First-principles data

Task: estimate the r2SCAN+rVV10 and r2SCAN result for Cu(C4H4N2)(SCN) (space group P21, no. 4) (remark: signs depend on the cell's orientation).
Answer: piezoelectric constant e14 -0.06 C m⁻², piezoelectric constant e16 0.04 C m⁻², piezoelectric constant e21 0.04 C m⁻², piezoelectric constant e22 0.25 C m⁻², piezoelectric constant e23 0.09 C m⁻² and piezoelectric constant e25 0.01 C m⁻²

Q: What does r2SCAN+rVV10 give for Mo2TeSe2S (space group P3m1)?
A: The shear modulus of elasticity is 33.7 GPa, the Young's modulus E is 82.6 GPa, the Poisson's ratio ν is 0.23, the calculated density is 6.69 g/cm^3, the bulk modulus (K) is 39.4 GPa and the Ranganathan–Ostoja-Starzewski anisotropy index is 3.4.

Task: estimate the r²SCAN result for CsCl-type ZrZn.
Answer: calculated density 7.09 g/cm^3, formation energy ΔEcp relative to the most competing phases -29 meV atom⁻¹, cohesive energy of the solid 3.90 eV/atom and total density of states (TDOS) at EF 0.16 per eV per atom

Q: What does r²SCAN give for the (110) surface of Tl3In2I5 (space group C2/m) (9.2 Å film)?
A: The surface electron affinity is 2.88 eV.